First-principles data

- ScTi3 (#63): r2SCAN+SOC conventional cell volume 300.7 Å³, number of atoms in the cell 16, volume per atom 18.79 Å³